Computed values

## Co2NbSi2 (space group I4/mmm)
PET-OMat-S (machine-learned potential) results
cell volume V (Z = 2): 128.7 Å³

## NaLiCaI4 (space group Imma)
r2SCAN+rVV10 results
cell volume V: 1015 Å³
number of formula units Z: 4

## Bi2AlTe3 (space group P-3m1)
r2SCAN+D4 results
cell volume V: 421.4 Å³
number of formula units Z: 2

## VTaB4 (space group P6/mmm, #191)
PET-OMat-S (machine-learned potential) results
cell volume V: 51.28 Å³
number of formula units Z: 1

## Na3Sn2ClF6 (space group R-3c)
r2SCAN+D3 results
cell volume V (hexagonal axes, Z = 6): 1184 Å³
volume per atom: 16.44 Å³

## Bi2GeSe4 (space group R-3m)
r2SCAN+D4 results
cell volume V (hexagonal axes, 21 atoms): 575.8 Å³
volume per atom: 27.42 Å³

## Mn3NaO6 (space group P1, #1)
r2SCAN meta-GGA results
cell volume V (Z = 2): 216.2 Å³
volume per atom: 10.81 Å³

## CeCs2I6 (space group P-3m1, #164)
r2SCAN meta-GGA results
cell volume V (Z = 1): 431.5 Å³
volume per atom: 47.94 Å³